First-principles data

| Formula | Symmetry | Theory | Ru 4d partial density of states at the Fermi level per eV per Ru atom | Rh 4d partial density of states at the Fermi level per eV per Rh atom | Pt 5d partial density of states at the Fermi level per eV per Pt atom |
|---|---|---|---|---|---|
| orthorhombic Pt6Rh5Ru | #71 | r2SCAN | 1.30 | 1.47 | 1.09 |